DFT results

| crystal | symmetry | case | theory | formation energy with Fermi level in mid gap [eV] |
|---|---|---|---|---|
| BaAuSF | Cmme | oxygen dopant on a fluorine site, growth conditions giving the lowest defect formation energy | r2SCAN with HSE06 band edges | 0.42 |